Simulation summary

| Crystal | Space group | System | Functional | Remark | Result |
|---|---|---|---|---|---|
| TlH2PO4 | P21/c | electron transport | r2SCAN + SOC | - | thermoelectric power at room temperature and a carrier density of 1e+18 cm⁻³ -586 μV/K; thermoelectric power at room temperature and a carrier density of 1e+19 cm⁻³ -388 μV/K; thermoelectric power at room temperature and a carrier density of 1e+20 cm⁻³ -191 μV/K; thermoelectric power at room temperature and a carrier density of 1e+21 cm⁻³ -38 μV/K |
| SrAl2S4 | Cccm | holes | HSE06 + SOC | - | thermoelectric power at room temperature and a carrier density of 1e+18 cm⁻³ 639 μV/K; thermoelectric power at room temperature and a carrier density of 1e+19 cm⁻³ 441 μV/K; thermoelectric power at room temperature and a carrier density of 1e+20 cm⁻³ 248 μV/K; thermoelectric power at room temperature and a carrier density of 1e+21 cm⁻³ 81 μV/K |
| Sr2InAlS5 | Cmc21 | electron transport | HSE06 + SOC | - | thermoelectric power at room temperature and a carrier density of 1e+18 cm⁻³ -368 μV/K; thermoelectric power at room temperature and a carrier density of 1e+19 cm⁻³ -182 μV/K; thermoelectric power at room temperature and a carrier density of 1e+20 cm⁻³ -75 μV/K; thermoelectric power at room temperature and a carrier density of 1e+21 cm⁻³ -51 μV/K |
| Sb2TeS2 | R3m | electron transport | r2SCAN + SOC | The undoped crystal's own electrons and holes change the coefficient by 10 μV/K or more up to 10¹⁸ per cm³ at 600 K and up to 10¹⁹ at 900 K, and the second set's often at heavier doping and lower temperature too. Those values, of which some even have their sign reversed, hang on the gap, and on giving electrons and holes the same relaxation time. r2SCAN usually makes a gap too narrow. HSE06 gives these bands a gap of 0.70 eV | thermoelectric power at room temperature and a carrier density of 1e+18 cm⁻³ -418 μV/K; thermoelectric power at room temperature and a carrier density of 1e+19 cm⁻³ -223 μV/K; thermoelectric power at room temperature and a carrier density of 1e+20 cm⁻³ -73 μV/K; thermoelectric power at room temperature and a carrier density of 1e+21 cm⁻³ -41 μV/K |
| Ruddlesden-Popper NaYTiO4 | Pbcm | valence-band holes | HSE06 + SOC | - | thermoelectric power at room temperature and a carrier density of 1e+18 cm⁻³ 558 μV/K; thermoelectric power at room temperature and a carrier density of 1e+19 cm⁻³ 359 μV/K; thermoelectric power at room temperature and a carrier density of 1e+20 cm⁻³ 160 μV/K; thermoelectric power at room temperature and a carrier density of 1e+21 cm⁻³ 42 μV/K |
| Cs3Mg2Cl7 | I4/mmm | valence-band holes | r2SCAN + SOC | The holes are so heavy that they may hop rather than move in bands, which the calculation assumes | thermoelectric power at room temperature and a carrier density of 1e+18 cm⁻³ 785 μV/K; thermoelectric power at room temperature and a carrier density of 1e+19 cm⁻³ 587 μV/K; thermoelectric power at room temperature and a carrier density of 1e+20 cm⁻³ 388 μV/K; thermoelectric power at room temperature and a carrier density of 1e+21 cm⁻³ 185 μV/K |
| AgRh(SO4)2 | C2/m | valence-band holes | HSE06 + SOC | - | thermoelectric power at room temperature and a carrier density of 1e+18 cm⁻³ 688 μV/K; thermoelectric power at room temperature and a carrier density of 1e+19 cm⁻³ 490 μV/K; thermoelectric power at room temperature and a carrier density of 1e+20 cm⁻³ 292 μV/K; thermoelectric power at room temperature and a carrier density of 1e+21 cm⁻³ 103 μV/K |
| SrGeO4H2 | I-42d | electrons | r2SCAN + SOC | - | thermoelectric power at room temperature and a carrier density of 1e+18 cm⁻³ -385 μV/K; thermoelectric power at room temperature and a carrier density of 1e+19 cm⁻³ -196 μV/K; thermoelectric power at room temperature and a carrier density of 1e+20 cm⁻³ -60 μV/K |
| Ag3WO3F3 | R3 | valence-band holes | HSE06 + SOC | - | thermoelectric power at room temperature and a carrier density of 1e+18 cm⁻³ 708 μV/K; thermoelectric power at room temperature and a carrier density of 1e+19 cm⁻³ 510 μV/K; thermoelectric power at room temperature and a carrier density of 1e+20 cm⁻³ 312 μV/K; thermoelectric power at room temperature and a carrier density of 1e+21 cm⁻³ 131 μV/K |